Computed values

With r²SCAN, we obtain for Sr2IrAuC in P4/mmm, #123 a wavelength (dip in reflectance) of 410 nm and a reflectance (dip in reflectance) of 31 %.
With r²SCAN, we obtain for Be2Sn2AsP3 in C2, #5 a band centre from the valence band top (filled shells, As 4p) of -2.89 eV, an electrons per atom (filled shells, P 3p) of 3.6 and a band centre from the valence band top (filled shells, P 3p) of -3.16 eV.
Calculations on La2RhPt in P2_1/m, #11 with r²SCAN yield a volume of 24.5 Å³/atom.
With r²SCAN, we obtain for pseudolyonsite (Cu3V2O8) (T = 600 K) a cubic forces at classical thermal displacements percent of harmonic of 23, a four phonon percent of heat carrying phonons scattering of 17 and a tunnelling percent of conductivity of 24.